In$_{0.25}$Ga$_{0.75}$As$_{0.75}$Sb$_{0.25}$/Zn$_{0.5}$Mg$_{0.5}$Se interface, coherently strained to (110)-oriented InP by HSE06 with spin–orbit coupling -> hole barrier from the first layer into the second 1.625 eV, calculated first layer's gap 0.526 eV, calculated second layer's gap 2.693 eV
Sr$_{2}$MnCu$_{3}$As$_{4}$ (P$\bar{4}$m2, no. 115) by r2SCAN -> volume 19 Å³ per atom
FeAuZn (P4/nmm, no. 129) by PBEsol+DMFT -> largest lasting moment of a d shell in the paramagnet 1.798 μB, largest instantaneous moment of a d shell 2.338 μB
SrAu$_{2}$InAl (P4/nmm, no. 129) by r2SCAN -> reflectance (450 nm) 67 %, reflectance (550 nm) 75 %, reflectance (633 nm) 74 %, reflectance (650 nm) 74 %
TlPbPuBr$_{6}$ (P$\bar{3}$1c, no. 163) by r²SCAN+U -> other spins edge below the valence band top 0.39 eV, other spins edge above the conduction band bottom 1.65 eV
CrSiO2 (P2/c) by r²SCAN+U -> net moment 0.0 μB per atom
CoMnCr$_{2}$O$_{6}$ (R3, no. 146) by HSE06 -> sizes of the largest moments within atomic spheres (Mn) 2.72 μB, sizes of the largest moments within atomic spheres (Co) 2.55 μB, sizes of the largest moments within atomic spheres (Cr) 2.47 μB
Ag2ZnSiS4 (Pc), at 300 K by r2SCAN -> median free path (heat carriers) 16 nm, median speed (heat carriers) 1.7 km/s, median lifetime (heat carriers) 10 ps
VPtGe (P2$_{1}$/m, no. 11) by r2SCAN -> sizes of spin moments (with spin-orbit coupling, V) 1.42 μB
HgCdS$_{2}$ (Pmn2$_{1}$, no. 31), T = 300 K by r²SCAN+rVV10 -> median free path (heat carriers) 6.2 nm, median speed (heat carriers) 1.2 km/s, median lifetime (heat carriers) 4.3 ps
KLuS$_{2}$(10$\bar{1}$4) on top of GaAs(110) by r²SCAN+rVV10 -> work of separation 0.548 J/m², shortest distance across 2.42 Å, interface dipole -1.29 eV
Bi2CoFeO6 (P4mm) by HSE06 -> net moment 0.0 μB per atom
Cd$_{5}$S$_{3}$SeTe (Imm2, no. 44) by r2SCAN -> lowest optical phonon at the zone centre (negative if imaginary) 30.18 cm⁻¹, mean lattice thermal conductivity at 300 K 4.432 W/(m K), mean lattice thermal conductivity at 300 K with a single isotope of each element 4.507 W/(m K)
LaRu2SiP (I4mm) by r2SCAN -> electrons per atom (filled shells, Si 3p) 2.6, band centre from the Fermi level (filled shells, Si 3p) -3.70 eV, electrons per atom (filled shells, P 3p) 3.4, band centre from the Fermi level (filled shells, P 3p) -4.75 eV
CuMgMn$_{3}$O$_{8}$ (Cm, no. 8) by r²SCAN+U and HSE06 -> largest shear thickness coupling k2 1.1 %, largest clamped film e31f 0.37 C/m², largest harvesting figure 2.1 GPa
β-gallia by DD-r²SCANH with spin-orbit coupling -> calculated band gap 5.5 eV [experiment: band gap = 4.8 eV (β, 298 K)]